Calculations on Sb2Se3(101) (Pnma) grown on BaCu4S3(011) (Cmcm) with r2SCAN+rVV10 yield a work of separation of 0.65 J/m², a shortest distance across of 2.46 Å and an interface dipole of -0.09 eV.

Calculations on C6H10N18O4 (P2_1/c, monoclinic) with r2SCAN+rVV10 yield an energy above hull of 483 meV/atom, a cohesive energy of 4.33 eV/atom and a density of 1.81 g/cm³.

Calculations on RuPdZnSn (Pmmm, orthorhombic) with r2SCAN yield an electrons per atom (filled shells, Sn 5s) of 1.3, a band centre from the Fermi level (filled shells, Sn 5s) of -9.03 eV, an electrons per atom (filled shells, Sn 5p) of 2.8 and a band centre from the Fermi level (filled shells, Sn 5p) of -4.71 eV.

With r2SCAN+D4, we obtain for ZnPSeS2 (C2/m, monoclinic) an exfoliation energy of 14.7 meV/Å².

With r2SCAN, we obtain for Tm5Ge3C (P63/mcm) a band centre from the Fermi level (filled shells, C 2p) of -1.86 eV.

Calculations on the (101) surface plane of ZnGeN2 (I-42d, tetragonal) (top layer half a plane of N, then Zn) with r2SCAN yield a computed gap at face of 0.00 eV.

With HSE06 with spin–orbit coupling, we obtain for p-type conduction in ZnH2C4O4 (C2/c, monoclinic) a Seebeck coefficient at 900 K (doping 1e+18 per cm³) of 825 μV/K, a Seebeck coefficient at 900 K (doping 1e+19 per cm³) of 626 μV/K, a Seebeck coefficient at 900 K (doping 1e+20 per cm³) of 428 μV/K and a Seebeck coefficient at 900 K (doping 1e+21 per cm³) of 232 μV/K.

Calculations on SrCuSn6 (P4/mmm) with r2SCAN yield a mean Bader charge (Sr) of 1.42 e, a mean Bader charge (Cu) of -0.21 e and a mean Bader charge (Sn) of -0.20 e.

Calculations on LiGaW2O8 (P2/c) with r2SCAN yield a mean electron mass of 4.30 m_e.

Calculations on LiPd3In4 (Im-3m, cubic) with r2SCAN with the coupling to phonons yield a Sommerfeld coefficient γ in r2SCAN of 7.86 mJ/(mol K²).

With r2SCAN, we obtain for Mg3FePt12 (P4/mmm, tetragonal) a mean Bader basin volume (Mg) of 4.9 Å³, a mean Bader basin volume (Fe) of 9.4 Å³ and a mean Bader basin volume (Pt) of 18.0 Å³.

With r2SCAN, we obtain for CdSbAsO6 (P-31c, trigonal) an energy above hull of 14 meV/atom, a cohesive energy of 4.08 eV/atom, a density of 6.26 g/cm³ and a formation energy with spin-orbit coupling of -1.456 eV/atom.

Calculations on C30H30N2O16Y2 (P-1) with r2SCAN+rVV10 yield an elastic constant (C24) of 3.7 GPa, an elastic constant (C25) of 0.4 GPa, an elastic constant (C26) of 10.4 GPa, an elastic constant (C34) of -2.8 GPa, an elastic constant (C35) of 2.1 GPa and an elastic constant (C36) of -11.3 GPa.

Calculations on Ti3Zn5 (I4/mmm, tetragonal) with r2SCAN yield a colour CIELAB (L*) of 78, a colour CIELAB (a*) of 0.00, a colour CIELAB (b*) of 4 and a colour CIELAB (C*) of 4.

Calculations on CuMgCoO4 (Imma) (at 600 K) with r2SCAN+U yield a lattice thermal conductivity (a) of 18 W/(m K), a lattice thermal conductivity (b) of 17 W/(m K) and a lattice thermal conductivity (c) of 17 W/(m K).

With r2SCAN+U, we obtain for MnGe2F6 (P2_1/c, monoclinic) a field gradient Vzz (Mn) of -1.80 ×10²¹ V/m², a field gradient's asymmetry (Mn) of 0.20, a quadrupole coupling size (Mn) of 14.4 MHz, a highest NQR line (Mn) of 4.28 MHz, a field gradient Vzz (Ge) of -17.3 ×10²¹ V/m² and a field gradient's asymmetry (Ge) of 0.09.